Calculated properties

| Formula | Symmetry | Functional | Remark | Total spin moment [μB per formula unit] |
|---|---|---|---|---|
| Ba2Sr3Au2 | C2/m | r2SCAN | - | 0.40 |
| Ta3C2P | P63/mmc | r2SCAN | - | 0.00 |
| CdZnSn2O6 | R-3 | r2SCAN | - | 0.00 |
| Co5GeRh6 | P-3m1 | r2SCAN | - | 12.54 |
| AgBr4Fe | P-42c | r2SCAN+U+rVV10 | - | 0.00 |
| Mn3Ni7PdPt | Pmmm | SOGGA | another spin order may be lower | 14.02 |
| Li2Ti2ON2 | R3m | r2SCAN | - | 0.00 |
| C4HgN4S4V | I-4 | vdW-DF-C09 | another spin order may be lower | 1.14 |